r²SCAN+U gives hexagonal CuFeSc₂O₅ (P6₃/mmc) a volume of the unit cell of 216.0 Å³, a number of formula units Z of 2 and a volume per atom of 12.00 Å³.
PBEsol predicts that In4HgTe3 (Cmmm) has a volume of the unit cell of 461.4 Å³, a number of atoms in the cell of 16 and a volume per atom of 28.83 Å³.
r2SCAN predicts that trigonal K₃NaTe₂O₈ (P3̄m1) has a volume of the unit cell of 242.8 Å³ and a number of formula units Z of 1.
r2SCAN gives rhombohedral Pd₂Fe₂Co₃ (R3m) a volume of the unit cell (hexagonal axes) of 263.4 Å³ and a number of formula units Z of 3.
r2SCAN gives B1 indium monoselenide a volume of the unit cell of 201.0 Å³ and a number of atoms in the cell of 8.
r2SCAN predicts that trigonal GeMn₂F₆ (P3̄1m) has a volume of the unit cell (9 atoms) of 122.9 Å³.
r2SCAN gives monoclinic Y₂WO₆ (yttrium oxytungstate) (Cm) a volume of the unit cell (18 atoms) of 213.5 Å³.
r2SCAN predicts that monoclinic Li₂GeI₄ (C2/m) has a volume of the unit cell (Z = 2) of 449.0 Å³ and a volume per atom of 32.07 Å³.
PET-MAD-S 1.6 (machine-learned potential) predicts that hexagonal MgScAu₂ (P6₃/mmc) has a volume of the unit cell of 155.0 Å³ and a number of formula units Z of 2.
WC gives L12 MnPd₃ a volume of the unit cell (4 atoms) of 57.81 Å³.
PBEsol predicts that Pb2ZrTiO6 (Pmm2) has a volume of the unit cell of 135.8 Å³, a number of atoms in the cell of 10 and a volume per atom of 13.58 Å³.
PBEsol predicts that cubic MoMnAs (P4̄3m) has a volume of the unit cell (Z = 4) of 181.0 Å³ and a volume per atom of 15.09 Å³.
PET-OMat-S (machine-learned potential) gives In5GaP6 (P31m) a volume of the unit cell of 305.0 Å³ and a number of atoms in the cell of 12.
LDA predicts that orthorhombic YCu₂ (Imma) has a volume of the unit cell of 197.9 Å³ and a number of atoms in the cell of 12.
PET-OMAD-S (machine-learned potential) predicts that tetragonal Ga₂PN (P4/mmm) has a volume of the unit cell (Z = 1) of 52.99 Å³.
r²SCAN+rVV10 gives triclinic EuMg₃(BF₄)₈ (P1̄) a volume of the unit cell of 504.2 Å³ and a number of formula units Z of 1.
vdW-DF3-opt2 predicts that rhombohedral CaSn₂P₂ (R3̄m) has a volume of the unit cell (hexagonal axes) of 367.2 Å³ and a number of formula units Z of 3.
SCAN+rVV10 gives tetragonal Ni₂P (dinickel phosphide) (I4/mcm) a volume of the unit cell (Z = 4) of 135.0 Å³.
r²SCAN+U gives monoclinic Ni₃VO₅ (C2/m) a volume of the unit cell of 1434 Å³ and a number of atoms in the cell of 144.
PET-OMAD-S (machine-learned potential) predicts that trigonal In₂GaN₃ (P3̄m1) has a volume of the unit cell (Z = 1) of 69.20 Å³.
r²SCAN+rVV10 gives In2Te3 (Cc) a volume of the unit cell (Z = 4) of 722.8 Å³.
PET-OMat-S (machine-learned potential) predicts that orthorhombic Al₆P₅As (C222) has a volume of the unit cell of 511.1 Å³, a number of formula units Z of 2 and a volume per atom of 21.30 Å³.
PBEsol gives cubic MgLaZnIn (F4̄3m) a volume of the unit cell of 379.0 Å³ and a number of formula units Z of 4.
SevenNet-l3i5 (machine-learned potential) gives tetragonal Ba₂BiNbO₆ (I4/m) a volume of the unit cell (20 atoms) of 326.4 Å³.